Computed values

We ran r²SCAN+rVV10 on (C12H10O4N2)Cl2 in C2 and found that its average Bader charge of C is 0.48 e, its average Bader charge of H is 0.33 e, its average Bader charge of O is -1.22 e, its average Bader charge of N is -1.37 e and its average Bader charge of Cl is -0.75 e.

We ran r²SCAN+U on MgV5O10 in P1 and found that its average Bader charge of Mg is 1.75 e, its average Bader charge of V is 2.10 e and its average Bader charge of O is -1.23 e.

When pseudowollastonite (CaSiO3) in C2/c is calculated with r²SCAN, the average Bader charge of Ca is 1.66 e, the average Bader charge of Si is 3.31 e and the average Bader charge of O is -1.66 e.

We ran r²SCAN on Ba4GaO in P21/m and found that its average Bader charge of Ba is 0.91 e, its average Bader charge of Ga is -2.15 e and its average Bader charge of O is -1.49 e.